Simulation summary

Co₂Ni₂GeSi (space group P4mm) (lattice fixed to that of Pd₂Ni₂GeSi) was studied in LAK, where its magnetic moment equals 0.32 μB per atom. Within HSEsol, Mg12Cd5SnSe6S12 (space group Cm) is found to have a magnetic moment of 0.00 μB per atom. Ca3Th2PuP6 (space group C2/m) was studied in r²SCAN+rVV10, where its magnetic moment equals 0.00 μB per atom. Within DFT (r2SCAN), SrNbWTe5 (space group P-1) is found to have a magnetic moment of 0.00 μB per atom.